Formula, Space group, System, Theory, Result
IrCrVSi(110) surface, #216, 6.2 Å slab, PBEsol+DMFT, largest long-lived d-shell local moment in the paramagnetic state 2.956 μ_B; largest unscreened (instantaneous) d-shell local moment 3.358 μ_B
Ga3Cr4Y2N3, #15, -, r2SCAN meta-GGA, Bader partial charge averaged over Y sites 1.76 e; Bader partial charge averaged over Cr sites 1.00 e; Bader partial charge averaged over Ga sites -0.79 e; Bader partial charge averaged over N sites -1.71 e